compound; symmetry; method; result
M'-type LuTaO4; -; r²SCAN; "rms displacement at 298 K (Lu, a) 0.062 Å; rms displacement at 298 K (Lu, b) 0.068 Å; rms displacement at 298 K (Lu, c) 0.064 Å; rms displacement at 298 K (Ta, a) 0.056 Å; rms displacement at 298 K (Ta, b) 0.060 Å; rms displacement at 298 K (Ta, c) 0.053 Å"
K2Pu2O7; C2/c; r²SCAN; "rms displacement at 298 K (K, a) 0.135 Å; rms displacement at 298 K (K, b) 0.155 Å; rms displacement at 298 K (K, c) 0.122 Å; rms displacement at 298 K (Pu, a) 0.071 Å; rms displacement at 298 K (Pu, b) 0.078 Å; rms displacement at 298 K (Pu, c) 0.067 Å"
AlCrSe3; Pnma; r²SCAN; "rms displacement at 298 K (Se, a) 0.102 Å; rms displacement at 298 K (Se, b) 0.093 Å; rms displacement at 298 K (Se, c) 0.101 Å"
CaBi4Si3O13; P63; r²SCAN; "rms displacement at 298 K (O, c) 0.115 Å; rms displacement at 298 K (O, perpendicular to c) 0.111 Å"
Zr2Pt2AlSb; I-42d; r²SCAN; "rms displacement at 298 K (Sb, c) 0.067 Å; rms displacement at 298 K (Sb, perpendicular to c) 0.065 Å"
NiTi2O2(PO4)2; P21/c; r2SCAN+U; "rms displacement at 298 K (P, a) 0.060 Å; rms displacement at 298 K (P, b) 0.059 Å; rms displacement at 298 K (P, c) 0.066 Å; rms displacement at 298 K (O, a) 0.089 Å; rms displacement at 298 K (O, b) 0.083 Å; rms displacement at 298 K (O, c) 0.089 Å"
MgAl2TeS6; C2/c; r²SCAN; "rms displacement at 298 K (Te, a) 0.104 Å; rms displacement at 298 K (Te, b) 0.093 Å; rms displacement at 298 K (Te, c) 0.104 Å; rms displacement at 298 K (S, a) 0.110 Å; rms displacement at 298 K (S, b) 0.108 Å; rms displacement at 298 K (S, c) 0.102 Å"
Pd2P2O7; C2/c; r²SCAN; "rms displacement at 298 K (Pd, a) 0.067 Å; rms displacement at 298 K (Pd, b) 0.081 Å; rms displacement at 298 K (Pd, c) 0.077 Å; rms displacement at 298 K (P, a) 0.069 Å; rms displacement at 298 K (P, b) 0.080 Å; rms displacement at 298 K (P, c) 0.074 Å"
GdSI; Pmmn; r2SCAN+rVV10; "rms displacement at 298 K (I, a) 0.116 Å; rms displacement at 298 K (I, b) 0.242 Å; rms displacement at 298 K (I, c) 0.134 Å"
Ca2MgPt2; Immm; r²SCAN; "rms displacement at 298 K (Pt, a) 0.085 Å; rms displacement at 298 K (Pt, b) 0.095 Å; rms displacement at 298 K (Pt, c) 0.098 Å"
Ba5Os3O15Cl; P63cm; r²SCAN; "rms displacement at 298 K (O, c) 0.126 Å; rms displacement at 298 K (O, perpendicular to c) 0.116 Å"
CsPr2Ag3Te5; Cmcm; r2SCAN+rVV10; "rms displacement at 298 K (Cs, a) 0.145 Å; rms displacement at 298 K (Cs, b) 0.141 Å; rms displacement at 298 K (Cs, c) 0.134 Å; rms displacement at 298 K (Ag, a) 0.139 Å; rms displacement at 298 K (Ag, b) 0.150 Å; rms displacement at 298 K (Ag, c) 0.157 Å"
AgCuGeSe3; Cc; r²SCAN; "rms displacement at 298 K (Ag, a) 0.177 Å; rms displacement at 298 K (Ag, b) 0.167 Å; rms displacement at 298 K (Ag, c) 0.180 Å; rms displacement at 298 K (Cu, a) 0.153 Å; rms displacement at 298 K (Cu, b) 0.146 Å; rms displacement at 298 K (Cu, c) 0.144 Å"
PrPdZn; P-62m; r²SCAN; "rms displacement at 298 K (Pr, c) 0.098 Å; rms displacement at 298 K (Pr, perpendicular to c) 0.097 Å; rms displacement at 298 K (Pd, c) 0.109 Å; rms displacement at 298 K (Pd, perpendicular to c) 0.109 Å; rms displacement at 298 K (Zn, c) 0.110 Å; rms displacement at 298 K (Zn, perpendicular to c) 0.124 Å"
CrAsS3; Pnma; r2SCAN+rVV10; "rms displacement at 298 K (Cr, a) 0.101 Å; rms displacement at 298 K (Cr, b) 0.074 Å; rms displacement at 298 K (Cr, c) 0.096 Å; rms displacement at 298 K (As, a) 0.122 Å; rms displacement at 298 K (As, b) 0.095 Å; rms displacement at 298 K (As, c) 0.149 Å"
Na2CuP2O7; C2/c; r²SCAN; "rms displacement at 298 K (Na, a) 0.130 Å; rms displacement at 298 K (Na, b) 0.109 Å; rms displacement at 298 K (Na, c) 0.115 Å; rms displacement at 298 K (Cu, a) 0.095 Å; rms displacement at 298 K (Cu, b) 0.109 Å; rms displacement at 298 K (Cu, c) 0.102 Å"
LiGaSe2; Pna21; r²SCAN; "rms displacement at 298 K (Li, a) 0.154 Å; rms displacement at 298 K (Li, b) 0.149 Å; rms displacement at 298 K (Li, c) 0.155 Å; rms displacement at 298 K (Ga, a) 0.107 Å; rms displacement at 298 K (Ga, b) 0.110 Å; rms displacement at 298 K (Ga, c) 0.109 Å"
Ca2TiMoO6; P-1; r2SCAN+U; "rms displacement at 298 K (Ca, a) 0.081 Å; rms displacement at 298 K (Ca, b) 0.079 Å; rms displacement at 298 K (Ca, c) 0.086 Å; rms displacement at 298 K (Ti, a) 0.063 Å; rms displacement at 298 K (Ti, b) 0.061 Å; rms displacement at 298 K (Ti, c) 0.072 Å"
CoRu3; P-6m2; r²SCAN; "rms displacement at 298 K (Co, c) 0.057 Å; rms displacement at 298 K (Co, perpendicular to c) 0.078 Å; rms displacement at 298 K (Ru, c) 0.054 Å; rms displacement at 298 K (Ru, perpendicular to c) 0.048 Å"